Computed values

DFT-r2SCAN predicts that CaMn2N2 in P-3m1 has a net magnetization of 0.00 μB/atom.

r2SCAN+rVV10 predicts that zinc blende InSb in F-43m has a net magnetization of 0.00 μB/atom.

DFT-PBEsol predicts that Bi3RhZrIr3O14 in R-3m has a net magnetization of 0.00 μB/atom.

DFT-r2SCAN gives Sc2WCoOs4B2 in P4/mmm a net magnetization of 0.00 μB/atom.

DFT-r2SCAN predicts that Ti9O2N4 in P-3c1 has a net magnetization of 0.00 μB/atom.

DFT-r2SCAN predicts that Y4RuBi in C2/c has a net magnetization of 0.06 μB/atom.

r2SCAN+rVV10 gives Tl2HgNpCl6 in R3 a net magnetization of 0.30 μB/atom.

DFT-r2SCAN predicts that MnCu8Zn6 in R-3 has a net magnetization of 0.29 μB/atom.

DFT-r2SCAN gives Fe2Rh3 in C2/m a net magnetization of 0.00 μB/atom.

DFT-r2SCAN gives LaYMnRh2 in Pmmm (m/n superlattice, m = 1, n = 1) a net magnetization of 0.84 μB/atom.

DFT-r2SCAN predicts that KHf3Te6 in C2/m has a net magnetization of 0.00 μB/atom.

DFT-HSE06 predicts that HfV10O27 in P1 has a net magnetization of 0.00 μB/atom.

DFT-r2SCAN predicts that SrMg2Ga2N4 in P4/m has a net magnetization of 0.00 μB/atom.

DFT-HSE06 gives PrSCl in P4/nmm a net magnetization of 0.67 μB/atom.

r2SCAN+rVV10 predicts that Cs2InRhTe2Se2 in P-3m1 has a net magnetization of 0.00 μB/atom.

DFT-r2SCAN predicts that Fe2YO in Imma (uniaxially strained by -1.5% along [010]) has a net magnetization of 0.05 μB/atom.

DFT-r2SCAN predicts that CoGe in P-62m has a net magnetization of 0.00 μB/atom.

r2SCAN+U predicts that LiAgMnCl6 in P-31c has a net magnetization of 0.33 μB/atom.

rev-vdW-DF2+SOC predicts that VPt2S6 in P-3m1 (at 8 GPa) has a net magnetization of 0.14 μB/atom.

DFT-PBEsol gives V3FeCo4 in I4/mmm (at 5 GPa) (remark: doubtful) a net magnetization of 0.00 μB/atom.

DFT-r2SCAN predicts that Zr3Co8In in P3m1 has a net magnetization of 0.87 μB/atom.

DFT-r2SCAN gives VNiZn2 in P4/mmm a net magnetization of 0.00 μB/atom.

DFT-r2SCAN gives Nb5Al in Cmmm a net magnetization of 0.00 μB/atom.

DFT-HSE06 predicts that AuSe2 in P21/c has a net magnetization of 0.00 μB/atom.

DFT-r2SCAN predicts that Ni2Zn3Ge in Fd-3m has a net magnetization of 0.00 μB/atom.

r2SCAN+U gives VMoF6 in R-3 a net magnetization of 0.62 μB/atom.

DFT-r2SCAN gives CrRu3Al2 in Cmmm a net magnetization of 0.18 μB/atom.

PBE0 predicts that VInF3 in Pm-3m (biaxially strained by -1% in the (111) plane) has a net magnetization of 0.00 μB/atom.

BEEF-vdW gives Mn4CdGaC2 in P-6m2 a net magnetization of 1.06 μB/atom.

DFT-PBEsol gives CsCrSO6 in P312 (up-up-down spin configuration) a net magnetization of 0.04 μB/atom.

DFT-PBEsol gives V3FeAl2C2 in P3m1 a net magnetization of 0.22 μB/atom.

DFT-r2SCAN gives FeAsSe in P2/m a net magnetization of 0.00 μB/atom.